Measurements on Cs2S2 (Immm) find a density of 3.83 g/cm³. r²SCAN+rVV10 gives dicesium disulfide (Cs2S2) (Immm) a density of 3.30 g/cm³, an energy above competing phases of 12 meV/atom and a cohesive energy of 3.08 eV/atom.
HSE06 gives GaPd2Ti2Sb (Ama2) a density of 7.541 g/cm³, a mean distance to the nearest neighbour of 2.564 Å, a lattice constant a of 8.532 Å, a lattice constant b of 8.555 Å and a lattice constant c of 12.07 Å.
r²SCAN+U predicts that GaScMgO4 (P2/c) has a density of 4.34 g/cm³.
r2SCAN predicts that Ag2BaAs2 (I4/mmm) has a density of 7.09 g/cm³, an energy above competing phases of 16 meV/atom, a cohesive energy of 3.28 eV/atom and a states at Fermi level of 0.31 per eV per atom.
r²SCAN+rVV10 gives VFe3S4 (Cc) a density of 4.84 g/cm³, an energy above competing phases of 39 meV/atom and a cohesive energy of 4.70 eV/atom.
In experiments on ThTe (Pm-3m), the density is 10.65 g/cm³ (CsCl type, X-ray density). r2SCAN predicts that thorium monotelluride (ThTe) (Pm-3m) has a density of 10.36 g/cm³, an energy above competing phases of -58 meV/atom, a cohesive energy of 5.35 eV/atom and a states at Fermi level of 0.43 per eV per atom.
r2SCAN gives Ga5CuS8 (P-42m) a density of 3.85 g/cm³, an energy above competing phases of 6 meV/atom and a cohesive energy of 3.76 eV/atom.
r2SCAN predicts that Co7Mo6 μ phase has a density of 9.84 g/cm³, an energy above competing phases of 82 meV/atom, a cohesive energy of 5.04 eV/atom and a states at Fermi level of 0.86 per eV per atom.
PBEsol predicts that UY6O12 (R-3) has a density of 6.093 g/cm³, a mean distance to the nearest neighbour of 2.158 Å, a lattice constant a of 9.880 Å, a lattice constant c of 9.319 Å and a mean distance from the Y site to its 7 nearest neighbours of 2.342 Å.
Measurements on Ag2HgSI2 (orthorhombic) find a density of 6.35 g/cm³ (X-ray density). r²SCAN+rVV10 gives Ag2HgSI2 (Cmc21) a density of 6.34 g/cm³, an energy above competing phases of 5 meV/atom and a cohesive energy of 2.44 eV/atom.
r²SCAN+rVV10 gives Sb2SiTe4 (R-3m) a density of 6.09 g/cm³, an energy above competing phases of 111 meV/atom and a cohesive energy of 2.91 eV/atom.
LDA predicts that AlPd2Ca2 (C2/c) has a density of 5.23 g/cm³, an energy above competing phases of -33 meV/atom and a states at Fermi level of 0.34 per eV per atom.
r2SCAN predicts that MoScAgO5 (Pna2_1) has a density of 4.24 g/cm³, an energy above competing phases of 77 meV/atom and a cohesive energy of 5.59 eV/atom.
r2SCAN gives InNb(PO4)2 (C2/m) a density of 3.50 g/cm³.
r2SCAN gives In3Sr (P6_3/mmc) (remark: elastically unstable) a density of 6.20 g/cm³.
r2SCAN gives TlRbP (C2/m) a density of 5.850 g/cm³, a mean distance to the nearest neighbour of 2.937 Å, a lattice constant a of 11.71 Å, a lattice constant b of 4.309 Å, a lattice constant c of 8.427 Å and a β of the conventional cell of 121.1 °.
r2SCAN predicts that YSi3 (I4/mmm) has a density of 4.07 g/cm³, an energy above competing phases of 161 meV/atom, a cohesive energy of 4.85 eV/atom and a states at Fermi level of 0.34 per eV per atom.
Experimentally, InN (P63mc) has a cohesive energy of 3.86 eV per atom (heats of formation). Experimentally, InN (hexagonal, P63mc) has a density of 6.88 g/cm³ (298 K). r²SCAN+rVV10 predicts that InN (P4/nmm) has a density of 7.19 g/cm³, a cohesive energy of 3.24 eV/atom and a states at Fermi level of 0.008 per eV per atom.
r²SCAN+rVV10 predicts that a-La2O3-SiO2 (molar ratio 40.8:59.2) (remark: a learned potential made the glass) has a density of 4.99 g/cm³.
PBEsol gives Ba3Ga3Ti2NbO14 (P321) a density of 5.04 g/cm³ and an energy above competing phases of 31 meV/atom.
r2SCAN predicts that YNa2SbO (P4/mmm) has a density of 4.60 g/cm³, an energy above competing phases of 146 meV/atom, a cohesive energy of 3.97 eV/atom and a states at Fermi level of 0.01 per eV per atom.
r2SCAN gives In2Cu2TeS3 (C2) a density of 5.18 g/cm³, an energy above competing phases of 29 meV/atom and a cohesive energy of 3.51 eV/atom.
r2SCAN gives Sc2Ti6N (Fm-3m) (-1.5% uniaxial strain along [001]) a density of 4.287 g/cm³, a mean distance to the nearest neighbour of 2.333 Å, a shortest distance from Ti to its first shell of neighbours of 2.127 Å, a longest distance from Ti to its first shell of neighbours of 2.164 Å and a mean transverse strain of 0.671 %.
r²SCAN+U gives NiBO2 (I-42d) a density of 5.28 g/cm³ and an energy above competing phases of 392 meV/atom.